Calculated properties

| Crystal | Space group | System | Method | Magnetic ions' share of the states at the poorer edge of the gap by DMFT, taken as 0 if there is no gap or a wide band sets it [%] |
|---|---|---|---|---|
| La<sub>3</sub>FeInS<sub>7</sub> | No. 173 | double counting: following, kelvin: 600 | PBEsol+DMFT at 600 K | 17 |
| Co4Pd5 | I4/mmm | double counting: fixed, bands: r2scan, kelvin: 600 | r²SCAN+DMFT at 600 K with a fixed double counting | 0.00 |
| Cs<sub>2</sub>RuO<sub>4</sub> | No. 62 | - | PBEsol+DMFT at 600 K | 0.00 |
| MgCrN<sub>2</sub> | No. 166 | double counting: following, bands: r2scan, kelvin: 600 | r²SCAN+DMFT at 600 K | 0.00 |